DFT results

We ran r2SCAN meta-GGA on Ti₆BN₃ [P2₁/m] and found that its magnetic moment is 0.00 μB/formula unit.